NbSiC2 in P3m1 by LDA → energy of formation 0.1 eV/atom